Q: What does r2SCAN+rVV10 give for SrCaMgAsP (Cmc21)?
A: The vibrational entropy (50 K) is 15.0 J/(mol K), the vibrational entropy (100 K) is 51.5 J/(mol K), the vibrational entropy (200 K) is 115.5 J/(mol K), the vibrational entropy (298 K) is 160.0 J/(mol K), the vibrational entropy (600 K) is 243.5 J/(mol K) and the vibrational entropy (1000 K) is 306.5 J/(mol K).

Task: estimate the r2SCAN result for cubic V3Si.
Answer: vibrational entropy (50 K) 3.6 J/(mol K), vibrational entropy (100 K) 21.2 J/(mol K), vibrational entropy (200 K) 64.4 J/(mol K), vibrational entropy (298 K) 98.0 J/(mol K), vibrational entropy (600 K) 163.6 J/(mol K) and vibrational entropy (1000 K) 213.6 J/(mol K)
As measured, it has a standard entropy of 101.46 J/(mol K) (298 K).

Task: estimate the r2SCAN result for ScNiGa2 (#63).
Answer: vibrational entropy (50 K) 8.4 J/(mol K), vibrational entropy (100 K) 36.4 J/(mol K), vibrational entropy (200 K) 88.0 J/(mol K), vibrational entropy (298 K) 124.4 J/(mol K), vibrational entropy (600 K) 191.6 J/(mol K) and vibrational entropy (1000 K) 242.0 J/(mol K)

Task: estimate the r2SCAN result for Ca4HoO(BO3)3 (#8).
Answer: vibrational entropy (50 K) 22 J/(mol K), vibrational entropy (100 K) 81 J/(mol K), vibrational entropy (200 K) 212 J/(mol K), vibrational entropy (298 K) 324 J/(mol K), vibrational entropy (600 K) 571 J/(mol K) and vibrational entropy (1000 K) 779 J/(mol K)

Task: estimate the r2SCAN result for LaMnN2 (#59).
Answer: vibrational entropy (50 K) 5.2 J/(mol K), vibrational entropy (100 K) 22.0 J/(mol K), vibrational entropy (200 K) 59.2 J/(mol K), vibrational entropy (298 K) 89.2 J/(mol K), vibrational entropy (600 K) 152.0 J/(mol K) and vibrational entropy (1000 K) 201.2 J/(mol K)

Q: What does r2SCAN+rVV10 give for SrTe2 (#140)?
A: The vibrational entropy (50 K) is 27.0 J/(mol K), the vibrational entropy (100 K) is 64.2 J/(mol K), the vibrational entropy (200 K) is 111.3 J/(mol K), the vibrational entropy (298 K) is 140.4 J/(mol K), the vibrational entropy (600 K) is 192.0 J/(mol K) and the vibrational entropy (1000 K) is 230.1 J/(mol K).

Task: estimate the r2SCAN result for Sr2ThH8 (Immm).
Answer: vibrational entropy (50 K) 16 J/(mol K), vibrational entropy (100 K) 51 J/(mol K), vibrational entropy (200 K) 102 J/(mol K), vibrational entropy (298 K) 146 J/(mol K), vibrational entropy (600 K) 267 J/(mol K) and vibrational entropy (1000 K) 386 J/(mol K)

Q: What does r2SCAN+rVV10 give for SrSb2O4 (#12)?
A: The vibrational entropy (50 K) is 20.3 J/(mol K), the vibrational entropy (100 K) is 58.1 J/(mol K), the vibrational entropy (200 K) is 126.0 J/(mol K), the vibrational entropy (298 K) is 179.2 J/(mol K), the vibrational entropy (600 K) is 287.7 J/(mol K) and the vibrational entropy (1000 K) is 373.8 J/(mol K).

Task: estimate the r2SCAN result for SrMgB2O5 (#14).
Answer: vibrational entropy (50 K) 9.0 J/(mol K), vibrational entropy (100 K) 35.1 J/(mol K), vibrational entropy (200 K) 92.7 J/(mol K), vibrational entropy (298 K) 143.1 J/(mol K), vibrational entropy (600 K) 259.2 J/(mol K) and vibrational entropy (1000 K) 360.9 J/(mol K)

Task: estimate the r2SCAN result for K2PdO2 (Immm).
Answer: vibrational entropy (50 K) 12.0 J/(mol K), vibrational entropy (100 K) 43.5 J/(mol K), vibrational entropy (200 K) 99.0 J/(mol K), vibrational entropy (298 K) 139.5 J/(mol K), vibrational entropy (600 K) 220.0 J/(mol K) and vibrational entropy (1000 K) 282.0 J/(mol K)

Task: estimate the r2SCAN result for K2Se2O7 (#15).
Answer: vibrational entropy (50 K) 40 J/(mol K), vibrational entropy (100 K) 104 J/(mol K), vibrational entropy (200 K) 209 J/(mol K), vibrational entropy (298 K) 287 J/(mol K), vibrational entropy (600 K) 450 J/(mol K) and vibrational entropy (1000 K) 582 J/(mol K)

Q: What does r2SCAN give for PtSc6O12 (R-3)?
A: The vibrational entropy (50 K) is 17 J/(mol K), the vibrational entropy (100 K) is 70 J/(mol K), the vibrational entropy (200 K) is 211 J/(mol K), the vibrational entropy (298 K) is 340 J/(mol K), the vibrational entropy (600 K) is 625 J/(mol K) and the vibrational entropy (1000 K) is 855 J/(mol K).

Q: What does r2SCAN+rVV10 give for Bi2OSe2 (#36)?
A: The vibrational entropy (50 K) is 38.0 J/(mol K), the vibrational entropy (100 K) is 88.0 J/(mol K), the vibrational entropy (200 K) is 157.5 J/(mol K), the vibrational entropy (298 K) is 203.5 J/(mol K), the vibrational entropy (600 K) is 288.0 J/(mol K) and the vibrational entropy (1000 K) is 351.0 J/(mol K).

Task: estimate the r2SCAN result for BaAg2TiO4 (I222).
Answer: vibrational entropy (50 K) 38.4 J/(mol K), vibrational entropy (100 K) 95.2 J/(mol K), vibrational entropy (200 K) 182.4 J/(mol K), vibrational entropy (298 K) 245.6 J/(mol K), vibrational entropy (600 K) 372.0 J/(mol K) and vibrational entropy (1000 K) 470.4 J/(mol K)

Task: estimate the r2SCAN result for SrVTeO6 (#149).
Answer: vibrational entropy (50 K) 14.4 J/(mol K), vibrational entropy (100 K) 48.6 J/(mol K), vibrational entropy (200 K) 117.0 J/(mol K), vibrational entropy (298 K) 176.4 J/(mol K), vibrational entropy (600 K) 309.6 J/(mol K) and vibrational entropy (1000 K) 418.5 J/(mol K)

Q: What does r2SCAN+rVV10 give for PtF4 (P2/c)?
A: The vibrational entropy (50 K) is 17.0 J/(mol K), the vibrational entropy (100 K) is 41.5 J/(mol K), the vibrational entropy (200 K) is 86.0 J/(mol K), the vibrational entropy (298 K) is 122.0 J/(mol K), the vibrational entropy (600 K) is 198.0 J/(mol K) and the vibrational entropy (1000 K) is 259.5 J/(mol K).

Q: What does r2SCAN+rVV10 give for ordered W0.5Mo0.5Se2 (#187)?
A: The vibrational entropy (50 K) is 7.2 J/(mol K), the vibrational entropy (100 K) is 26.1 J/(mol K), the vibrational entropy (200 K) is 62.4 J/(mol K), the vibrational entropy (298 K) is 88.8 J/(mol K), the vibrational entropy (600 K) is 138.9 J/(mol K) and the vibrational entropy (1000 K) is 176.7 J/(mol K).

Q: What does r2SCAN give for RuTeSe (#198)?
A: The vibrational entropy (50 K) is 5.4 J/(mol K), the vibrational entropy (100 K) is 25.2 J/(mol K), the vibrational entropy (200 K) is 63.6 J/(mol K), the vibrational entropy (298 K) is 90.3 J/(mol K), the vibrational entropy (600 K) is 141.0 J/(mol K) and the vibrational entropy (1000 K) is 178.8 J/(mol K).

Q: What does r2SCAN give for cotunnite-type SrH2?
A: The vibrational entropy (50 K) is 5.4 J/(mol K), the vibrational entropy (100 K) is 16.5 J/(mol K), the vibrational entropy (200 K) is 33.3 J/(mol K), the vibrational entropy (298 K) is 47.7 J/(mol K), the vibrational entropy (600 K) is 84.0 J/(mol K) and the vibrational entropy (1000 K) is 117.6 J/(mol K).
As measured, it has a standard entropy of 50 J/(mol K).

Q: What does r2SCAN+rVV10 give for Ca3AsCl3 (#221)?
A: The vibrational entropy (50 K) is 25.9 J/(mol K), the vibrational entropy (100 K) is 84.7 J/(mol K), the vibrational entropy (200 K) is 181.3 J/(mol K), the vibrational entropy (298 K) is 245.0 J/(mol K), the vibrational entropy (600 K) is 364.0 J/(mol K) and the vibrational entropy (1000 K) is 452.2 J/(mol K).

Task: estimate the r2SCAN result for CuMg2V2O8 (#14).
Answer: vibrational entropy (50 K) 8 J/(mol K), vibrational entropy (100 K) 43 J/(mol K), vibrational entropy (200 K) 135 J/(mol K), vibrational entropy (298 K) 218 J/(mol K), vibrational entropy (600 K) 407 J/(mol K) and vibrational entropy (1000 K) 562 J/(mol K)

Q: What does r2SCAN give for PbF2 (Fm-3m)?
A: The vibrational entropy (50 K) is 16.2 J/(mol K), the vibrational entropy (100 K) is 43.8 J/(mol K), the vibrational entropy (200 K) is 85.2 J/(mol K), the vibrational entropy (298 K) is 112.8 J/(mol K), the vibrational entropy (600 K) is 163.5 J/(mol K) and the vibrational entropy (1000 K) is 201.3 J/(mol K).
Experiment gives it a standard entropy of 114.4 J/(mol K) (β, 298.15 K).

Task: estimate the r2SCAN+U result for Sc2V3O8 (#2).
Answer: vibrational entropy (50 K) 5 J/(mol K), vibrational entropy (100 K) 32 J/(mol K), vibrational entropy (200 K) 120 J/(mol K), vibrational entropy (298 K) 204 J/(mol K), vibrational entropy (600 K) 396 J/(mol K) and vibrational entropy (1000 K) 554 J/(mol K)

Task: estimate the r2SCAN result for Ti2GaC MAX phase (#194).
Answer: vibrational entropy (50 K) 5.2 J/(mol K), vibrational entropy (100 K) 21.2 J/(mol K), vibrational entropy (200 K) 56.0 J/(mol K), vibrational entropy (298 K) 84.8 J/(mol K), vibrational entropy (600 K) 146.0 J/(mol K) and vibrational entropy (1000 K) 194.8 J/(mol K)

Task: estimate the r2SCAN+rVV10 result for Y2GeTe4 (#12).
Answer: vibrational entropy (50 K) 56.7 J/(mol K), vibrational entropy (100 K) 139.3 J/(mol K), vibrational entropy (200 K) 247.8 J/(mol K), vibrational entropy (298 K) 315.0 J/(mol K), vibrational entropy (600 K) 436.1 J/(mol K) and vibrational entropy (1000 K) 525.0 J/(mol K)

Q: What does r2SCAN give for SrB4O7 (#31)?
A: The vibrational entropy (50 K) is 5 J/(mol K), the vibrational entropy (100 K) is 23 J/(mol K), the vibrational entropy (200 K) is 70 J/(mol K), the vibrational entropy (298 K) is 120 J/(mol K), the vibrational entropy (600 K) is 259 J/(mol K) and the vibrational entropy (1000 K) is 391 J/(mol K).
Experimentally, it has a standard entropy of 144.3 J/(mol K) (orthorhombic, 298 K).

Q: What does r2SCAN+rVV10 give for CaAl2Si2-type BaMg2As2 (#164)?
A: The vibrational entropy (50 K) is 17.5 J/(mol K), the vibrational entropy (100 K) is 57.5 J/(mol K), the vibrational entropy (200 K) is 123.5 J/(mol K), the vibrational entropy (298 K) is 169.0 J/(mol K), the vibrational entropy (600 K) is 253.5 J/(mol K) and the vibrational entropy (1000 K) is 316.5 J/(mol K).

Q: What does r2SCAN+U give for MnIn2F6 (#2)?
A: The vibrational entropy (50 K) is 25.2 J/(mol K), the vibrational entropy (100 K) is 79.2 J/(mol K), the vibrational entropy (200 K) is 180.9 J/(mol K), the vibrational entropy (298 K) is 256.5 J/(mol K), the vibrational entropy (600 K) is 404.1 J/(mol K) and the vibrational entropy (1000 K) is 516.6 J/(mol K).

Task: estimate the r2SCAN+rVV10 result for Ba6As3O (#36).
Answer: vibrational entropy (50 K) 96 J/(mol K), vibrational entropy (100 K) 217 J/(mol K), vibrational entropy (200 K) 370 J/(mol K), vibrational entropy (298 K) 465 J/(mol K), vibrational entropy (600 K) 637 J/(mol K) and vibrational entropy (1000 K) 764 J/(mol K)

Task: estimate the r2SCAN result for TiP-type ZrAs (P63/mmc).
Answer: vibrational entropy (50 K) 4.6 J/(mol K), vibrational entropy (100 K) 19.0 J/(mol K), vibrational entropy (200 K) 45.0 J/(mol K), vibrational entropy (298 K) 63.2 J/(mol K), vibrational entropy (600 K) 96.8 J/(mol K) and vibrational entropy (1000 K) 122.0 J/(mol K)

Task: estimate the r2SCAN result for AgCuHgGeS4 (#82).
Answer: vibrational entropy (50 K) 55.2 J/(mol K), vibrational entropy (100 K) 119.2 J/(mol K), vibrational entropy (200 K) 220.0 J/(mol K), vibrational entropy (298 K) 289.6 J/(mol K), vibrational entropy (600 K) 423.2 J/(mol K) and vibrational entropy (1000 K) 524.0 J/(mol K)

Q: What does r2SCAN+U give for La2CrSbO7 (#74)?
A: The vibrational entropy (50 K) is 14 J/(mol K), the vibrational entropy (100 K) is 53 J/(mol K), the vibrational entropy (200 K) is 142 J/(mol K), the vibrational entropy (298 K) is 220 J/(mol K), the vibrational entropy (600 K) is 387 J/(mol K) and the vibrational entropy (1000 K) is 521 J/(mol K).